SrZrxSn1−xO3 (x = 0.25)/BaxPb1−xTiO3 (x = 0.5) (substrate: Ba0.5Pb0.5TiO3(001)) / a dielectric-dependent hybrid+SOC / barrier height for holes going from SrZr0.25Sn0.75O3 to Ba0.5Pb0.5TiO3: -1.58 eV / calculated Eg(SrZr0.25Sn0.75O3): 5.67 eV / calculated Eg(Ba0.5Pb0.5TiO3): 2.55 eV
wurtzite aluminum nitride (P6_3mc, #186), vacancy-vacancy pair (V_Al–V_N) / r2SCAN meta-GGA (remark: v_Al can rearrange into a lower defect) / complex binding energy for V_Al[+1] + V_N[+2] ⇌ (V_Al–V_N)[+3] (positive = bound): 2.17 eV / complex binding energy for V_Al[+1] + V_N[+1] ⇌ (V_Al–V_N)[+2] (positive = bound): 2.83 eV / complex binding energy for V_Al[0] + V_N[+1] ⇌ (V_Al–V_N)[+1] (positive = bound): 2.47 eV / complex binding energy for V_Al[−1] + V_N[+1] ⇌ (V_Al–V_N)[0] (positive = bound): 2.76 eV / complex binding energy for V_Al[−2] + V_N[+1] ⇌ (V_Al–V_N)[−1] (positive = bound): 2.98 eV / complex binding energy for V_Al[−3] + V_N[+1] ⇌ (V_Al–V_N)[−2] (positive = bound): 3.32 eV